## Ti$_{12}$Zn$_3$Sn (Pmmm, #47)
r2SCAN results
average Bader volume of Ti: 14.2 Å³
average Bader volume of Zn: 22.1 Å³
average Bader volume of Sn: 27.4 Å³

## MnNiPdPt (Pmmm, #47)
r2SCAN results
average Bader volume of Mn: 10.0 Å³
average Bader volume of Ni: 11.2 Å³
average Bader volume of Pd: 15.5 Å³
average Bader volume of Pt: 18.3 Å³

## La$_4$YPd$_{15}$ (P4/mmm, #123)
r2SCAN results
average Bader volume of La: 18.0 Å³
average Bader volume of Y: 13.4 Å³
average Bader volume of Pd: 18.6 Å³

## ZrMnSi$_2$ (Immm, #71)
r2SCAN results
average Bader volume of Zr: 13.6 Å³
average Bader volume of Mn: 11.9 Å³
average Bader volume of Si: 16.9 Å³

## BaAsS3 (P21/c)
r2SCAN+rVV10 results
average Bader volume of Ba: 26.8 Å³
average Bader volume of As: 15.2 Å³
average Bader volume of S: 31.3 Å³

## MnNiCuGa (F-43m, #216)
r2SCAN results
average Bader volume of Mn: 11.2 Å³
average Bader volume of Ni: 12.6 Å³
average Bader volume of Cu: 12.2 Å³
average Bader volume of Ga: 13.5 Å³

## Rb$_2$Cu$_2$AuBr$_6$ (C2/m, #12)
r2SCAN+rVV10 results
average Bader volume of Rb: 29.6 Å³
average Bader volume of Cu: 15.9 Å³
average Bader volume of Au: 24.2 Å³
average Bader volume of Br: 35.8 Å³

## AgPtAuF$_6$ (P-31c, #163)
r2SCAN results
average Bader volume of Ag: 20.1 Å³
average Bader volume of Pt: 12.6 Å³
average Bader volume of Au: 23.3 Å³
average Bader volume of F: 12.7 Å³

## TiW$_3$ (Fm-3m, #225)
r2SCAN results
average Bader volume of Ti: 9.5 Å³
average Bader volume of W: 17.9 Å³

## Rb$_3$NbPo$_4$ (I-43m, #217)
r2SCAN+rVV10 results
average Bader volume of Rb: 31.2 Å³
average Bader volume of Nb: 20.1 Å³
average Bader volume of Po: 59.0 Å³

## YCoAl (P-62m, #189)
r2SCAN results
average Bader volume of Y: 15.5 Å³
average Bader volume of Co: 24.3 Å³
average Bader volume of Al: 14.6 Å³

## Rb3AuO (P63/mmc)
r2SCAN+rVV10 results
average Bader volume of Rb: 28.9 Å³
average Bader volume of Au: 52.5 Å³
average Bader volume of O: 18.4 Å³